Formula  Space group  System  Theory  AMSET input static dielectric constant ε0  Effective polar optical phonon energy [meV]
tetragonal AgCuHgSiTe4  No. 82  -  phonons at Γ and the response to a field (r2SCAN)  16.0  10
orthorhombic magnesium silicon nitride  -  -  phonons at Γ and the response to a field (r2SCAN+rVV10)  8.2  103
orthorhombic LuWB4  No. 55  temperature: 600, bands: hse06, carriers: holes, doping: 19  phonons at Γ and the response to a field (r2SCAN)  36.1  23
trigonal BaBi2O6  No. 162  -  phonons at Γ and the response to a field (r2SCAN+rVV10)  11.3  40